Simulation summary

## FeCo4Ni4 (I4/mmm)
r2SCAN meta-GGA results
unit cell volume (Z = 2): 193.1 Å³

## Mg<sub>2</sub>IrZn<sub>2</sub> (C2/c)
GGA-PBEsol results
unit cell volume (20 atoms): 307.6 Å³
volume per atom: 15.38 Å³

## Pb<sub>2</sub>SSe (P4/nmm)
r2SCAN meta-GGA results
unit cell volume (8 atoms): 224.9 Å³

## NiScRhO<sub>5</sub> (P2<sub>1</sub>/c)
r2SCAN+U results
unit cell volume: 351.4 Å³
number of formula units Z: 4

## ScSi<sub>3</sub>N<sub>5</sub> (P2<sub>1</sub>/m)
r2SCAN meta-GGA results
unit cell volume: 775.4 Å³
number of atoms in the cell: 72

## Sn<sub>2</sub>SSe (Pmm2)
vdW-DF-C09 results
unit cell volume (4 atoms): 104.1 Å³

## Ru4PdAl5 (P4/mmm)
r2SCAN meta-GGA results
unit cell volume (Z = 1): 134.3 Å³

## RuZn<sub>2</sub>Pd (Cmmm)
HSE06 hybrid DFT results
unit cell volume (Z = 2): 110.0 Å³
volume per atom: 13.75 Å³

## TmEu2Fe6Sn5 (Immm)
PBE+U results
unit cell volume (Z = 2): 567.0 Å³
volume per atom: 20.25 Å³

## TiGa2 (I4/mmm)
GGA-PBE results
unit cell volume (6 atoms): 99.23 Å³
volume per atom: 16.54 Å³

## Li<sub>2</sub>SiN<sub>2</sub> (P4<sub>2</sub>/nmc)
r2SCAN+rVV10 results
unit cell volume: 83.20 Å³
number of formula units Z: 2

## MoWO<sub>5</sub> (Amm2)
vdW-DF results
unit cell volume: 192.9 Å³
number of formula units Z: 2
volume per atom: 13.78 Å³

## Nb<sub>4</sub>Co<sub>2</sub>N (Fd-3m)
r2SCAN meta-GGA results
unit cell volume (Z = 16): 1561 Å³

## SnSi<sub>6</sub> (P-3m1)
r2SCAN meta-GGA results
unit cell volume (77 atoms): 1643 Å³

## Na5CuSb2 (R-3m)
PET-OMat-S+D3(BJ) (machine-learned potential) results
unit cell volume (hexagonal axes, Z = 3): 605.0 Å³

## GaSn (P-6m2)
MS2 results
unit cell volume (2 atoms): 44.56 Å³

## MnFe<sub>3</sub>Pd<sub>2</sub>Co<sub>2</sub> (P4mm)
PET-OMat-S (machine-learned potential) results
unit cell volume (Z = 1): 103.2 Å³
volume per atom: 12.90 Å³

## cubic double perovskite Cs<sub>2</sub>KInCl<sub>6</sub>
HSE06 hybrid DFT results
unit cell volume (Z = 4): 1354 Å³
volume per atom: 33.85 Å³

## KBaLaSiO5 (Ima2, no. 46)
r2SCAN meta-GGA results
unit cell volume (Z = 4): 562.0 Å³

## Ba<sub>2</sub>CaB<sub>6</sub>O<sub>12</sub> (R-3)
HSE06 hybrid DFT results
unit cell volume (hexagonal axes, Z = 3): 800.9 Å³

## rock-salt MgS
GGA-PBEsol results
unit cell volume (Z = 4): 138.9 Å³
volume per atom: 17.36 Å³

## Li4CoAlO6 (C2)
r2SCAN+U results
unit cell volume (Z = 2): 193.2 Å³
volume per atom: 8.050 Å³

## ScLaAl2Si2 (P-3m1)
HSE06 hybrid DFT results
unit cell volume: 121.2 Å³
number of formula units Z: 1
volume per atom: 20.20 Å³

## Ti<sub>3</sub>Ni<sub>4</sub>Sb<sub>4</sub> (I-42m)
r2SCAN meta-GGA results
unit cell volume: 401.5 Å³
number of atoms in the cell: 22
volume per atom: 18.25 Å³